Calculated properties

pyrochlore Nd$_{2}$Pt$_{2}$O$_{7}$ by r²SCAN with spin–orbit coupling (remark: The undoped crystal's own electrons and holes change the coefficient by 10 μV/K or more up to 10¹⁸ per cm³ at 900 K, and the second set's often at heavier doping and lower temperature too. Those values hang on the gap, and on giving electrons and holes the same relaxation time. r2SCAN usually makes a gap too narrow. In the DFT code and without spin-orbit coupling, HSE06 gives these bands a gap of 2.67 eV; The holes are so heavy that they may hop rather than move in bands, which the calculation assumes) -> S (undoped, τ ∝ 1/DOS, 900 K) -720 uV/K
Sc3Bi2Te in Fddd by r²SCAN+rVV10 -> plasma frequency ω$_{p}$ 3.34 eV, root-mean-square Fermi velocity 5.38 ×10⁵ m/s, interconnect figure of merit ρλ 24.6 ×10⁻¹⁶ Ω m², lowest Drude plasma frequency 3.19 eV, maximum plasma frequency 3.50 eV, ρ$_{0λ}$ along the best axis 22.3 ×10⁻¹⁶ Ω m²
Sr3Ca3TiS8 in R-3m by r²SCAN+rVV10 -> band-gap shift per unit pressure -11.7 meV/GPa, calculated dE_g/d ln V 0.64 eV, calculated rate of change of the minimum vertical gap with the natural logarithm of volume 0.64 eV, bulk modulus of elasticity 54.6 GPa
HfTaIr6 in P4/mmm by r2SCAN -> 400–700 nm absorption cross section per volume of a sphere in water in the small-particle limit 7.0 μm²/μm³, 700–1350 nm absorption cross section per volume of a sphere in water in the small-particle limit 5.0 μm²/μm³
HfPt$_{2}$P$_{2}$ in P-3m1 by rMS-RPBEl -> calculated E$_{g}$ 0.00 eV
bct silicon in I4/mmm, at a pressure of 6 GPa by GW (G0W0 from r²SCAN) -> calculated minimum direct energy gap 0.854 eV [measured: Si (phase not stated) at ambient pressure: smallest direct gap = 3.4 eV (4.2 K, at Γ point)]
Ba$_{2}$In$_{3}$Ga in Cm by r2SCAN -> distance between the nearest indium and gallium atoms 2.86 angstrom, distance between the nearest barium and indium atoms 3.48 angstrom
Ba$_{2}$AuBi$_{3}$ in Pmm2 by r²SCAN+rVV10 (remark: metallic, and in good metals electrons carry most of the heat) -> K/μ 3.60, longitudinal elastic wave velocity (v$_{l}$) 2.47 km s⁻¹, shear sound velocity 1.11 km s⁻¹, mean sound speed 1.25 km s⁻¹, T$_{D}$ 113 K, minimum lattice thermal conductivity κ$_{min}$ 0.24 W/(m·K)